Calculated properties

formula	symmetry	method	bulk modulus [GPa]
Ti6CuAl2	P-62m	PET-MAD-S 1.6 (machine-learned potential)	113
Pr(HCO2)3	R3m, No. 160	r2SCAN	81
Mo2Sn3Ge	Fmm2	PBEsol	136
Y2IrPtIn4	Amm2, No. 38	r2SCAN	102
Sr2ScMoO6	C2/m, No. 12	r²SCAN+U	161
ScPdAl2	Cmcm	r2SCAN	113
Ga7AlSe8	P3m1, No. 156	rVV10	31
MoZrW2C4	P2/m, No. 10	r2SCAN	330